Simulation summary

Compound  Symmetry  Functional  Energy of the first bright exciton [eV]
PdSnF6  R-3m  G0W0+BSE  4.157
P2-type NaCoO₂  -  HSE06+BSE  3.617